Simulation summary

Y3PtAg2 (P4/mmm) by r2SCAN => volume of the conventional unit cell 137.3 Å³, number of atoms in the cell 6, volume per atom 22.89 Å³
barium hydride iodide (BaHI) (P4/nmm, tetragonal) by r2SCAN => volume of the conventional unit cell 175.6 Å³, number of formula units Z 2, volume per atom 29.27 Å³
IrRh₂Fe₃Cu₂ (Fmmm, orthorhombic) by PBEsol => volume of the conventional unit cell 398.2 Å³, number of formula units Z 4, volume per atom 12.44 Å³
KBaGaO₃ (C2/m, monoclinic) by HSE06 => volume of the conventional unit cell (24 atoms) 468.8 Å³
Ga₄AlSbAs₄ (R3m, rhombohedral) by SevenNet-0 (machine-learned potential) => volume of the conventional unit cell (hexagonal axes) 744.9 Å³, number of formula units Z 3, volume per atom 24.83 Å³
Li₂InGaSe₂Te₂ (P1, triclinic) by PET-OMAD-S+D3(BJ) (machine-learned potential) => volume of the conventional unit cell 415.0 Å³, number of formula units Z 2, volume per atom 25.94 Å³
Ta₃NbCo₈Ga₄ (Pm3̄m, cubic) by PBEsol => volume of the conventional unit cell 203.0 Å³, number of atoms in the cell 16
Li3As (Fm-3m) by PBE => volume of the conventional unit cell (Z = 4) 230.4 Å³
V₄Mn₅O₁₂ (C2/c, monoclinic) by MACE-MPA-0 (machine-learned potential) => volume of the conventional unit cell (Z = 4) 1016 Å³, volume per atom 12.10 Å³
chiolite Na₅Al₃F₁₄ by BEEF-vdW => volume of the conventional unit cell 544.7 Å³, number of formula units Z 2
Y₂Ir₂Cu (Immm, orthorhombic) by r2SCAN => volume of the conventional unit cell 195.0 Å³, number of formula units Z 2
In₃B₄ (C2/m, monoclinic) by r2SCAN => volume of the conventional unit cell 2092 Å³, number of atoms in the cell 126, volume per atom 16.60 Å³
Ba2CoO3I (Pmc21) by r²SCAN+U+rVV10 => volume of the conventional unit cell 304.2 Å³, number of atoms in the cell 14, volume per atom 21.73 Å³
NbIrCuAl (P4₂/mmc, tetragonal) by PET-OMat-S (machine-learned potential) => volume of the conventional unit cell 119.8 Å³, number of atoms in the cell 8
Sc₂O (I4₁/amd, tetragonal) by PBEsol => volume of the conventional unit cell (Z = 4) 181.4 Å³, volume per atom 15.11 Å³
HgZnSe₂ (R3m, rhombohedral) by PBE => volume of the conventional unit cell (hexagonal axes) 323.6 Å³, number of atoms in the cell 12
RhIn₂ (I4/mcm, tetragonal) by vdW-DF-cx => volume of the conventional unit cell 235.6 Å³, number of formula units Z 4
Li2CuGaF6 (C2/m) by r²SCAN+D4 => volume of the conventional unit cell 225.0 Å³, number of formula units Z 2, volume per atom 11.25 Å³
B2 MgAu (Pm-3m) by PET-OMAD-S (machine-learned potential) => volume of the conventional unit cell 34.46 Å³, number of atoms in the cell 2
Ba₂Al (P6̄2m, hexagonal) by r2SCAN => volume of the conventional unit cell (Z = 3) 394.2 Å³
Tl₄GdTe₃ (I4/mcm, tetragonal) by r²SCAN+rVV10 => volume of the conventional unit cell 997.4 Å³, number of atoms in the cell 32
AgAuZnSiTe4 (I-4) by HSE06 => volume of the conventional unit cell 476.2 Å³, number of atoms in the cell 16
In₃SbS₄ (I4̄3m, cubic) by PBE => volume of the conventional unit cell 468.6 Å³, number of atoms in the cell 16
Zr₂S₃Se (P3m1, trigonal) by PET-OMat-S+D3(BJ) (machine-learned potential) => volume of the conventional unit cell 134.9 Å³, number of atoms in the cell 6, volume per atom 22.49 Å³